DFT results

crystal, space group, case, functional, result
orthorhombic CuPdO2, Pmna, -, r²SCAN+U, volume 12 Å³/atom
triclinic C7H7NO6Sr, P-1, nitrogen monovacancy, r²SCAN+rVV10 with HSE06 band edges, unpaired electrons (charge 0) 1; unpaired electrons (charge -1) 0.00
monoclinic Ti2S2SeTe, Cm, -, r²SCAN+rVV10, mean distance from the Ti site to its 6 nearest neighbours 2.543 Å
Heusler Cu2ZrIn, -, -, r²SCAN, states at the Fermi level 0.32 per eV per atom
CuRu3O12, R3c, -, r²SCAN, energy above hull 103 meV/atom; cohesive energy 4.25 eV/atom; density 3.19 g/cm³
tetragonal PtAg2Zn5, I4/mmm, -, r²SCAN, shear modulus 34.8 GPa; Young's modulus 95.5 GPa; Poisson ratio 0.37; density 10.4 g/cm³; hydrostatic bulk modulus 124 GPa; universal anisotropy index 3.7
orthorhombic (ClO2)GeF5, C2221, -, r²SCAN+SOC, valence spin splitting 4 meV; conduction spin splitting 0.00 meV
Ba4Bi2Se, I-42d, "neutral Se vacancy, Se-rich", r²SCAN, defect formation energy 4.8 eV
B2 ZrCo, Pm-3m, (221) surface, r²SCAN, work function 3.4 eV
tetragonal SrZnSn3, I4mm, -, r²SCAN, volume 28 Å³/atom
monoclinic BaSnV2O8, C2/m, electrons, HSE06+SOC, Seebeck coefficient at 600 K (doping 1e+18 per cm³) -768 μV/K; Seebeck coefficient at 600 K (doping 1e+19 per cm³) -569 μV/K; Seebeck coefficient at 600 K (doping 1e+20 per cm³) -371 μV/K; Seebeck coefficient at 600 K (doping 1e+21 per cm³) -170 μV/K
monoclinic IrSbAs, P21/c, "phosphorus-for-arsenic substitution, Δμ at the growth limit of lowest defect ΔHf", r²SCAN with HSE06 band edges, formation energy with Fermi level at valence band top (charge 0) 0.11 eV
tetragonal Mg3Ni, P42/mnm, -, r²SCAN, nearest neighbours (Ni–Ni) 2.39 Å; nearest neighbours (Mg–Ni) 2.62 Å
alpha-quartz silica, P3221, pair made of a carbon-for-oxygen substitution and a sulfur-for-oxygen substitution, r²SCAN, binding energy (positive if they attract) (C_O(+1) + S_O(0) → C_O–S_O(+1)) 2.64 eV; binding energy (positive if they attract) (C_O(0) + S_O(0) → C_O–S_O(0)) 0.49 eV
PrScO3, Pnma, -, r²SCAN, field gradient Vzz (Sc) -0.74 ×10²¹ V/m²; field gradient's asymmetry (Sc) 0.87; quadrupole coupling size (Sc) 3.94 MHz; highest NQR line (Sc) 0.776 MHz
orthorhombic Y3MgRhIr2In2, Amm2, -, r²SCAN, shear modulus 34.7 GPa; Young's modulus 94.0 GPa; Poisson ratio 0.35; density 8.87 g/cm³; hydrostatic bulk modulus 107 GPa; universal anisotropy index 0.66